DFT results

r²SCAN+rVV10 predicts that the Ta2PdSe6 homobilayer (remark: this method failed a lab check: work of separation) has a reversible work of separation per unit interface area of 0.339 J m⁻².

r²SCAN+rVV10 gives a SiO2(001) [P41212]/rhombohedral Bi2Se3(0001) stack a work of separation (WoS) of 0.23 J m⁻², a shortest interatomic distance across the interface of 2.12 angstrom and an interface dipole potential of 0.61 eV.

r²SCAN+rVV10 predicts that a fcc Al(110)/tetragonal Si3Ge(112) [diamond structure (110)] stack, coincidence cell 4 (remark: this method failed a lab check: work of separation) has a work of separation (WoS) of 1.87 J m⁻².

r²SCAN+rVV10 gives Mo(110) on a HfO2(210) (polar orthorhombic hafnia structure) substrate (remark: this method failed a lab check: a work of adhesion's change between two substrates) an interfacial cleavage energy of 1.78 J m⁻², a work of adhesion (lesser of the work of separation and twice the metal surface energy) of 1.78 J m⁻² and an equilibrium contact angle of 118 deg.

r²SCAN+rVV10 gives a cubic YP(100)/AuCu3-type TmIn3(100) stack a work of separation (WoS) of 1.22 J m⁻², a shortest interatomic distance across the interface of 2.78 angstrom and a contact potential of 0.423 eV.

r²SCAN+rVV10 predicts that Nb(110) on a HfO2(001) (baddeleyite structure) substrate (remark: this method failed a lab check: a work of adhesion's change between two substrates) has an interfacial cleavage energy of 2.32 J m⁻², a work of adhesion (lesser of the work of separation and twice the metal surface energy) of 2.32 J m⁻² and an equilibrium contact angle of 93.7 deg.

r²SCAN+rVV10 predicts that Cu3Au(111) on LaAlO3(11−20) (rhombohedral perovskite structure) (remark: this method failed a lab check: a work of adhesion's change between two substrates) has an interfacial cleavage energy of 1.11 J m⁻², a work of adhesion (lesser of the work of separation and twice the metal surface energy) of 1.11 J m⁻² and an equilibrium contact angle of 108 deg.

r²SCAN+rVV10 gives Cr(110) on V-ended V3Si(111) (A15 structure) an interfacial cleavage energy of 4.06 J m⁻², a work of adhesion (lesser of the work of separation and twice the metal surface energy) of 4.06 J m⁻², an equilibrium contact angle of 73 deg and a separation between the metal and substrate slabs of 1.91 angstrom.

r²SCAN+rVV10 gives Co(0001) on Al2SiO5(001) (andalusite structure) (remark: this method failed a lab check: a work of adhesion's change between two substrates) an interfacial cleavage energy of 0.97 J m⁻², a work of adhesion (lesser of the work of separation and twice the metal surface energy) of 0.97 J m⁻² and an equilibrium contact angle of 128 deg.

r²SCAN+rVV10 predicts that a cubic AlAs(110)/cubic NaF(100) stack has a work of separation (WoS) of 0.454 J m⁻², a shortest interatomic distance across the interface of 1.79 angstrom and an interface dipole potential of 2.17 eV.

r²SCAN+rVV10 gives a monoclinic V2O5(001)/monoclinic BaBiO3(20-1) stack a work of separation (WoS) of 0.75 J m⁻², a shortest interatomic distance across the interface of 2.60 angstrom and an interface dipole potential of 3.97 eV.

r²SCAN+rVV10 predicts that P3121 IrGe4(0001) on R-3 CrCl3(0001) (remark: this method failed a lab check: work of separation) has a work of separation (WoS) of 0.25 J m⁻².

r²SCAN+rVV10 predicts that Os(0001) on a CaF2(111) (fluorite type) substrate (remark: this method failed a lab check: a work of adhesion's change between two substrates) has an interfacial cleavage energy of 0.570 J m⁻², a work of adhesion (lesser of the work of separation and twice the metal surface energy) of 0.567 J m⁻² and an equilibrium contact angle of 148 deg.

r²SCAN+rVV10 gives P63/mmc La(0001) on Cmcm CaSO4(001) (remark: this method failed a lab check: work of separation) a work of separation (WoS) of 0.65 J m⁻².

r²SCAN+rVV10 predicts that a tetragonal ZnCN2(110)/cubic SrTiO3(110) stack has a work of separation (WoS) of 0.891 J m⁻², a shortest interatomic distance across the interface of 1.97 angstrom and an interface dipole potential of 1.38 eV.

r²SCAN+rVV10 predicts that a hexagonal MoSe2(0001)/rhombohedral CrCl3(0001) stack has a work of separation (WoS) of 0.280 J m⁻², a shortest interatomic distance across the interface of 3.72 angstrom and an interface dipole potential of -0.00876 eV.